Simulation summary

We ran LDA on BaO6SnSrTi in F-43m and found that its conventional cell volume (40 atoms) is 506.9 Å³.
When O6Pb2TiZr in Fm-3m is calculated with PBE+U, the conventional cell volume (40 atoms) is 544.8 Å³.
We ran r²SCAN+U on LiUO3 in R3c and found that its conventional cell volume (hexagonal axes) is 384.3 Å³ and its number of atoms in the cell is 30.
When A-type O3Pr2 is calculated with r2SCAN, the conventional cell volume is 79.95 Å³ and the number of atoms in the cell is 5.
We ran HSEsol on Ni4W in I4/m and found that its conventional cell volume is 110.0 Å³ and its number of formula units Z is 2.
We ran PBEsol on HfO4Zr in Pc and found that its conventional cell volume (12 atoms) is 132.7 Å³ and its volume per atom is 11.06 Å³.
We ran Stillinger-Weber (force field) on Hg2SSe in P3m1 and found that its conventional cell volume is 106.3 Å³ and its number of atoms in the cell is 4.
When GaAl5Sb6 in Pm is calculated with PBEsol, the conventional cell volume is 350.5 Å³ and the number of atoms in the cell is 12.
When wolframite-type InVO4 in P2/c is calculated with MACE-MPA-0 (machine-learned potential), the conventional cell volume (12 atoms) is 137.6 Å³.
We ran RPBE on AlBiLa2O6 in P-6m2 and found that its conventional cell volume (Z = 1) is 167.2 Å³.
When Rb3NaV2Br9 in C2/m is calculated with r²SCAN+U+rVV10, the conventional cell volume (30 atoms) is 902.4 Å³.
When Ge2Na2Se6Zn in I4/mcm is calculated with PBE, the conventional cell volume (Z = 4) is 1212 Å³.
When FeHf2P2 in P6_3/mmc is calculated with r2SCAN, the conventional cell volume (10 atoms) is 155.8 Å³.
We ran MACE-MPA-0 (machine-learned potential) on CdN2Si in P-6m2 and found that its conventional cell volume is 54.61 Å³ and its number of formula units Z is 1.
We ran PBEsol on Al2NiPt in P4/mmm and found that its conventional cell volume is 52.59 Å³, its number of formula units Z is 1 and its volume per atom is 13.15 Å³.
When AlO3V in Pnma is calculated with PBEsol, the conventional cell volume is 176.3 Å³ and the number of atoms in the cell is 20.
When Al4IrNiPt2 in Fmm2 is calculated with PBEsol, the conventional cell volume is 433.1 Å³ and the number of formula units Z is 4.
When Cu5SiSn in P4/mmm is calculated with r²SCAN+SOC, the conventional cell volume is 97.04 Å³ and the number of atoms in the cell is 7.
When AlC3Si28 in I-43m is calculated with r2SCAN, the conventional cell volume is 1157 Å³ and the number of formula units Z is 2.
We ran PBEsol on Li4RhH4 in I4/m and found that its conventional cell volume is 156.2 Å³, its number of formula units Z is 2 and its volume per atom is 8.680 Å³.
We ran MACE-MPA-0 (machine-learned potential) on As2Ga3N in P3m1 and found that its conventional cell volume (6 atoms) is 117.3 Å³ and its volume per atom is 19.55 Å³.
When Cl4Li3Na in Pm-3m is calculated with PBE+D4, the conventional cell volume is 147.2 Å³ and the number of formula units Z is 1.
When AgCuGeHgSe4 in C2 is calculated with PBEsol, the conventional cell volume (Z = 2) is 388.5 Å³ and the volume per atom is 24.28 Å³.
When Hf3NiP in Cmcm is calculated with BEEF-vdW, the conventional cell volume is 373.7 Å³ and the number of atoms in the cell is 20.
When C3Ga2N6 in R-3c is calculated with r2SCAN, the conventional cell volume (hexagonal axes) is 753.1 Å³ and the number of formula units Z is 6.
When NaSbTe2 in R-3m is calculated with r2SCAN, the conventional cell volume (hexagonal axes) is 380.4 Å³ and the number of formula units Z is 3.
When full-Heusler Fe2NbAl in Fm-3m is calculated with PBE, the conventional cell volume (16 atoms) is 206.7 Å³.
When HoY7O12 in I212121 is calculated with r2SCAN, the conventional cell volume (80 atoms) is 1191 Å³.
We ran AM05 on hcp Co in P63/mmc and found that its conventional cell volume is 20.68 Å³, its number of atoms in the cell is 2 and its volume per atom is 10.34 Å³.
When K2O in P-62m is calculated with r2SCAN, the conventional cell volume (Z = 3) is 175.2 Å³.
When O5Ta2 in Cmmm is calculated with optB88-vdW, the conventional cell volume is 196.6 Å³, the number of formula units Z is 2 and the volume per atom is 14.04 Å³.
When As4Ca3Pt2Zn2 in P-3m1 is calculated with r2SCAN, the conventional cell volume is 234.1 Å³ and the number of formula units Z is 1.